Simulation summary

HfTiNiRh intermetallic in F-43m by r2SCAN (remark: metallic, and in good metals electrons carry most of the heat) => speed of sound (longitudinal) 4.35 km/s, κL,min 0.64 W/(m K)